Calculated properties

| crystal | space group | method | result |
|---|---|---|---|
| tetragonal Bi2 Ge1 Te4 | I-4m2, No. 119 | GFN1-xTB (tight binding) | volume of the unit cell (14 atoms) 409.3 Å³ |
| rhombohedral Al1 B2 Bi1 O6 | R-3, No. 148 | r2SCAN+rVV10 | cell volume (hexagonal axes) 303.0 Å³; number of formula units Z 3 |
| cubic Ag1 Au1 Mg1 Y1 | F-43m, No. 216 | r2SCAN-L | cell volume (16 atoms) 334.1 Å³; volume per atom 20.88 Å³ |
| TiSb2 | I4/mcm | r2SCAN | unit cell volume (Z = 4) 260.8 Å³ |
| hexagonal C2 Mo1 Si1 Ti2 | P63mc, No. 186 | PET-OMAD-S (machine-learned potential) | cell volume V 139.7 Å³; number of formula units Z 2 |
| AgAl3Sb2Te2 | P-4m2 | r2SCAN+rVV10 | cell volume V (Z = 1) 238.0 Å³ |
| BAl3As4 | Pm | PBE | unit-cell volume 168.2 Å³; number of formula units Z 1 |
| cubic Al1 Au2 Zr1 | Fm-3m, No. 225 | r2SCAN+rVV10 | unit cell volume 286.5 Å³; number of atoms in the cell 16; volume per atom 17.91 Å³ |
| 3R-MoSSe | R3m | MACE-MPA-0+D3(BJ) (machine-learned potential) | unit cell volume (hexagonal axes) 167.8 Å³; number of formula units Z 3; volume per atom 18.65 Å³ |
| AgGaTe2 | I-42d | optB88-vdW | cell volume V 516.5 Å³; number of formula units Z 4; volume per atom 32.28 Å³ |
| CoCuIn | P3m1 | LDA | cell volume V 79.26 Å³; number of formula units Z 2 |
| monoclinic Pb3 Se1 Te4 Zn2 | C2/m, No. 12 | PBEsol | unit cell volume (Z = 2) 597.7 Å³ |